Computed values

| Crystal | Symmetry | Functional | Energy above hull (E_hull) [meV atom⁻¹] | Cohesive energy [eV/atom] | DOS at EF [per eV per atom] | Sommerfeld constant without mass enhancement [mJ/(mol K²)] | D_calc [g/cc] |
|---|---|---|---|---|---|---|---|
| Ca4S3 | No. 166 | r2SCAN+rVV10 | 43 | 4.67 | 0.18 | 2.94 | 2.36 |
| FeCoPd2 | No. 8 | DFT-r2SCAN | 81 | 4.46 | 0.50 | 4.68 | 10.14 |